formula & space group & functional & result \\
\hline
IrGd6O12 & R-3, no. 148 & r2SCAN meta-GGA & conventional cell volume (hexagonal axes) 801.4 Å³; number of atoms in the cell 57 \\
CdBiO3 & R3, no. 146 & r2SCAN meta-GGA & unit cell volume (hexagonal axes, Z = 6) 434.4 Å³ \\
Ta4Ru5Co & C2/m & r2SCAN meta-GGA & cell volume V 300.2 Å³; number of formula units Z 2 \\
ZrCuAgS3 & Cmcm, no. 63 & DFT (PBE) & volume of the unit cell (Z = 4) 450.6 Å³ \\